With r2SCAN+rVV10, we obtain for triclinic C14H28N2O4 (P-1) an elastic modulus c44 of 5.1 GPa, an elastic modulus c55 of 5.7 GPa, an elastic modulus c66 of 7.8 GPa, an elastic modulus c14 of 2.0 GPa, an elastic modulus c15 of -0.4 GPa and an elastic modulus c16 of -3.8 GPa.
With r²SCAN, we obtain for monoclinic La3Ir2Ga4 (C2/m) an elastic modulus c11 of 129 GPa, an elastic modulus c12 of 70.0 GPa, an elastic modulus c13 of 48.8 GPa, an elastic modulus c22 of 135 GPa, an elastic modulus c23 of 70.4 GPa and an elastic modulus c33 of 112 GPa.
With r²SCAN, we obtain for C15 LaRu2 (remark: elastically unstable) an elastic modulus c11 of 134 GPa, an elastic modulus c12 of 145 GPa and an elastic modulus c44 of 8.2 GPa.
Calculations on trigonal Ca2Au2SbP (P3m1) with r²SCAN yield an elastic modulus c11 of 145 GPa, an elastic modulus c12 of 80.8 GPa, an elastic modulus c13 of 25.5 GPa, an elastic modulus c33 of 72.0 GPa, an elastic modulus c44 of 24.4 GPa and an elastic modulus c14 of 3.3 GPa.
Calculations on tetragonal MgZrPd6 (P4/mmm) with r²SCAN yield an elastic modulus c11 of 259 GPa, an elastic modulus c12 of 80.3 GPa, an elastic modulus c13 of 142 GPa, an elastic modulus c33 of 205 GPa, an elastic modulus c44 of 91.9 GPa and an elastic modulus c66 of 29.9 GPa.
Calculations on V2Te3 (C2/m) with r2SCAN+rVV10 yield an elastic modulus c11 of 103 GPa, an elastic modulus c12 of 35.1 GPa, an elastic modulus c13 of 22.7 GPa, an elastic modulus c22 of 109 GPa, an elastic modulus c23 of 25.2 GPa and an elastic modulus c33 of 122 GPa.
With r2SCAN+rVV10, we obtain for monoclinic C14H12ClNO (Pc) an elastic modulus c44 of 6.3 GPa, an elastic modulus c55 of 9.8 GPa, an elastic modulus c66 of 3.8 GPa, an elastic modulus c15 of 8.3 GPa, an elastic modulus c25 of -0.7 GPa and an elastic modulus c35 of -1.3 GPa.
With r²SCAN, we obtain for orthorhombic CaSc2S4 (Pnma) an elastic modulus c11 of 118 GPa, an elastic modulus c12 of 41.2 GPa, an elastic modulus c13 of 52.5 GPa, an elastic modulus c22 of 152 GPa, an elastic modulus c23 of 46.6 GPa and an elastic modulus c33 of 145 GPa.
With r2SCAN+rVV10, we obtain for monoclinic PtP2S6 (C2) an elastic modulus c44 of 5.9 GPa, an elastic modulus c55 of 8.5 GPa, an elastic modulus c66 of 42.1 GPa, an elastic modulus c15 of -0.4 GPa, an elastic modulus c25 of -0.6 GPa and an elastic modulus c35 of 0.1 GPa.
With r²SCAN, we obtain for Ca2In3Sn3 (Pmmm) an elastic modulus c11 of 64.0 GPa, an elastic modulus c12 of 36.6 GPa, an elastic modulus c13 of 38.0 GPa, an elastic modulus c22 of 62.6 GPa, an elastic modulus c23 of 35.6 GPa and an elastic modulus c33 of 66.8 GPa.
With r²SCAN, we obtain for CuAsO3 (R-3) (remark: elastically unstable) an elastic modulus c11 of 246 GPa, an elastic modulus c12 of 62.8 GPa, an elastic modulus c13 of 52.9 GPa, an elastic modulus c33 of 100 GPa, an elastic modulus c44 of -19.3 GPa and an elastic modulus c14 of 0.1 GPa.
Calculations on tetragonal Ca2TiO4 (I4/mmm) with r²SCAN yield an elastic modulus c11 of 297 GPa, an elastic modulus c12 of 65.5 GPa, an elastic modulus c13 of 95.7 GPa, an elastic modulus c33 of 288 GPa, an elastic modulus c44 of 86.5 GPa and an elastic modulus c66 of 77.9 GPa.
With r²SCAN, we obtain for monoclinic Zn2GeF8 (C2/m) an elastic modulus c46 of 3.0 GPa.
Calculations on monoclinic Ni3Mn3Te2O16 (Cm) with r2SCAN+U yield an elastic modulus c44 of 69.5 GPa, an elastic modulus c55 of 70.4 GPa, an elastic modulus c66 of 72.7 GPa, an elastic modulus c15 of 10.6 GPa, an elastic modulus c25 of 1.0 GPa and an elastic modulus c35 of 12.2 GPa.
With r²SCAN, we obtain for rhombohedral Y2ScInS6 (R3) an elastic modulus c15 of 3.3 GPa.
Calculations on orthorhombic Ta5Sb (Cmmm) with r²SCAN (remark: elastically unstable) yield an elastic modulus c44 of 121 GPa, an elastic modulus c55 of 107 GPa and an elastic modulus c66 of -8.0 GPa.
With r2SCAN+rVV10 and r2SCAN, we obtain for orthorhombic ordered Sn0.5Ge0.5S (Pmn2_1) an elastic modulus c11 of 90.6 GPa, an elastic modulus c12 of 17.2 GPa, an elastic modulus c13 of 34.8 GPa, an elastic modulus c22 of 49.5 GPa, an elastic modulus c23 of 15.9 GPa and an elastic modulus c33 of 38.8 GPa.
With r²SCAN, we obtain for monoclinic Bi3TiSbO9 (P2_1) an elastic modulus c11 of 187 GPa, an elastic modulus c12 of 26.2 GPa, an elastic modulus c13 of 58.6 GPa, an elastic modulus c22 of 165 GPa, an elastic modulus c23 of 40.5 GPa and an elastic modulus c33 of 115 GPa.
Calculations on monoclinic KNdSiS4 (P2_1) with r2SCAN+rVV10 and r2SCAN yield an elastic modulus c44 of 11.2 GPa, an elastic modulus c55 of 15.7 GPa, an elastic modulus c66 of 16.3 GPa, an elastic modulus c15 of -11.1 GPa, an elastic modulus c25 of 0.8 GPa and an elastic modulus c35 of 0.3 GPa.
Calculations on monoclinic TaRhPt4 (C2/m) with r²SCAN yield an elastic modulus c44 of 107 GPa, an elastic modulus c55 of 96.3 GPa, an elastic modulus c66 of 110 GPa, an elastic modulus c15 of 27.4 GPa, an elastic modulus c25 of -36.9 GPa and an elastic modulus c35 of 0.9 GPa.
Calculations on LaMgPdCu (R3m) with r²SCAN yield an elastic modulus c11 of 108 GPa, an elastic modulus c12 of 53.0 GPa, an elastic modulus c13 of 45.5 GPa, an elastic modulus c33 of 89.9 GPa, an elastic modulus c44 of 23.4 GPa and an elastic modulus c14 of -3.7 GPa.
With r²SCAN, we obtain for monoclinic CrMo2S4 (C2/c) an elastic modulus c44 of 37.5 GPa, an elastic modulus c55 of 69.3 GPa, an elastic modulus c66 of 67.8 GPa, an elastic modulus c15 of 1.3 GPa, an elastic modulus c25 of 9.9 GPa and an elastic modulus c35 of 3.7 GPa.
Calculations on tetragonal MgBeS2 (I-42d) with r²SCAN yield an elastic modulus c11 of 118 GPa, an elastic modulus c12 of 57.9 GPa, an elastic modulus c13 of 62.1 GPa, an elastic modulus c33 of 89.9 GPa, an elastic modulus c44 of 52.1 GPa and an elastic modulus c66 of 42.5 GPa.
With r²SCAN, we obtain for orthorhombic TiCuB (Cmcm) an elastic modulus c11 of 310 GPa, an elastic modulus c12 of 114 GPa, an elastic modulus c13 of 139 GPa, an elastic modulus c22 of 364 GPa, an elastic modulus c23 of 81.5 GPa and an elastic modulus c33 of 403 GPa.
Calculations on monoclinic Ni2PdF8 (C2/m) with r2SCAN+U yield an elastic modulus c44 of 28.7 GPa, an elastic modulus c55 of 23.1 GPa, an elastic modulus c66 of 24.5 GPa, an elastic modulus c15 of 18.4 GPa, an elastic modulus c25 of -8.7 GPa and an elastic modulus c35 of -3.3 GPa.
Calculations on trigonal SrAl2Si2 (P-3m1) with r²SCAN yield an elastic modulus c11 of 141 GPa, an elastic modulus c12 of 35.4 GPa, an elastic modulus c13 of 27.6 GPa, an elastic modulus c33 of 114 GPa, an elastic modulus c44 of 38.4 GPa and an elastic modulus c14 of 9.9 GPa.
Calculations on tetragonal SrMg2Si (P4/nmm) with r²SCAN (remark: elastically unstable) yield an elastic modulus c11 of 82.7 GPa, an elastic modulus c12 of 15.9 GPa, an elastic modulus c13 of 18.9 GPa, an elastic modulus c33 of 87.6 GPa, an elastic modulus c44 of -2.4 GPa and an elastic modulus c66 of 32.6 GPa.
Calculations on C6H12CaO12S2 (P-1) with r2SCAN+rVV10 yield an elastic modulus c24 of -0.4 GPa, an elastic modulus c25 of 3.6 GPa, an elastic modulus c26 of 2.7 GPa, an elastic modulus c34 of 1.9 GPa, an elastic modulus c35 of 6.9 GPa and an elastic modulus c36 of -2.8 GPa.
With r²SCAN, we obtain for trigonal CoSi4 (P3_121) an elastic modulus c11 of 225 GPa, an elastic modulus c12 of 87.4 GPa, an elastic modulus c13 of 68.9 GPa, an elastic modulus c33 of 307 GPa, an elastic modulus c44 of 81.6 GPa and an elastic modulus c14 of 2.3 GPa.
With r²SCAN, we obtain for monoclinic BaV2TeO8 (P2_1/c) an elastic modulus c44 of 16.4 GPa, an elastic modulus c55 of 20.1 GPa, an elastic modulus c66 of 33.5 GPa, an elastic modulus c15 of 1.7 GPa, an elastic modulus c25 of 6.6 GPa and an elastic modulus c35 of 10.0 GPa.
With r²SCAN, we obtain for LaMgAgZn (F-43m) an elastic modulus c11 of 87.1 GPa, an elastic modulus c12 of 44.4 GPa and an elastic modulus c44 of 19.9 GPa.
Calculations on tetragonal MgHfN2 (I4_1/amd) with r²SCAN yield an elastic modulus c11 of 444 GPa, an elastic modulus c12 of 132 GPa, an elastic modulus c13 of 117 GPa, an elastic modulus c33 of 281 GPa, an elastic modulus c44 of 177 GPa and an elastic modulus c66 of 188 GPa.